First-principles data

r²SCAN run on Ca₂VPt₃Si₄ (P4̄m2) finished: E_hull = 43 meV per atom, cohesive energy per atom = 5.35 eV per atom, N(E_F) = 0.47 per eV per atom, γ_bare = 11.2 mJ/(mol K²), D_calc = 7.86 g/cm^3, formation enthalpy with spin-orbit coupling = -0.891 eV per atom